Simulation summary

Within r²SCAN with HSE06 band edges, a-ZrO2 with a crystalline NiPt metal gate, interfacial oxygen 4.5 nm⁻² (remark: a learned potential made the glass; doubtful) is found to have a p-type Schottky barrier of 2.496 eV.